Task: estimate the r2SCAN+D3(BJ) result for the neutral point defect $\mathrm{Pt_{i}}$ in PtNbHfS$_6$ (space group P3m1) (simulation box of 36 atoms).
Answer: density of states within about 0.4 eV of the Fermi energy 0.255 states/eV per atom

Q: What does LDA give for Pd$_4$Nb$_3$Si$_4$ (space group Immm)?
A: The density of states within about 0.4 eV of the Fermi energy is 0.589 states/eV per atom.

Q: What does PBEsol give for Pt6AuCu5 (space group Immm)?
A: The density of states within about 0.4 eV of the Fermi energy is 1.042 states/eV per atom.

Q: What does PBEsol give for Ga$_2$Cu$_2$ZrHf (space group P$\bar{6}$m2) ((2+2) SL)?
A: The density of states within about 0.4 eV of the Fermi energy is 0.666 states/eV per atom, the G$_H$ is 75.22 GPa, the Hill-averaged Young's modulus is 190.8 GPa, the VRH Poisson's ratio is 0.269, the longitudinal wave velocity of the polycrystalline aggregate is 5.045 km/s and the v$_t$ (polycrystal) is 2.838 km/s.

Task: estimate the HSE06 result for Sn$_8$Au$_2$Pd$_3$Ni (space group Pm).
Answer: density of states within about 0.4 eV of the Fermi energy 0.306 states/eV per atom

Task: estimate the HSE06 result for the neutral point defect $\mathrm{Vac_{Ge}}$ in Ni$_5$Ge$_2$ (space group Cccm) (simulation box of 28 atoms).
Answer: density of states within about 0.4 eV of the Fermi energy 0.452 states/eV per atom

Task: estimate the rev-vdW-DF2 result for SnPt4S7Se3 (space group P3m1).
Answer: density of states within about 0.4 eV of the Fermi energy 0.147 states/eV per atom

Q: What does r2SCAN give for W$_{13}$TaTi$_4$ (space group P3m1) (small pair separation)?
A: The density of states within about 0.4 eV of the Fermi energy is 0.751 states/eV per atom.

Q: What does LDA give for the point defect $\mathrm{Nb_{Sc}}$ in B1 scandium monoselenide (1 of 16 replaced)?
A: The density of states within about 0.4 eV of the Fermi energy is 0.645 states/eV per atom.

Task: estimate the r2SCAN+SOC result for RuWTaTi (space group P4mm).
Answer: density of states within about 0.4 eV of the Fermi energy 0.542 states/eV per atom

Q: What does r2SCAN give for Fe6CoPt (space group I4/mmm)?
A: The density of states within about 0.4 eV of the Fermi energy is 0.443 states/eV per atom, the degree of spin polarisation around E$_F$ is -41.03 % and the largest single-site spin moment (m$_{max}$) is 3.037 Bohr magnetons.

Q: What does SCAN give for ordered Sn$_{0.2}$Ge$_{0.7}$Si$_{0.1}$ (space group Imm2)?
A: The density of states within about 0.4 eV of the Fermi energy is 0.037 states/eV per atom.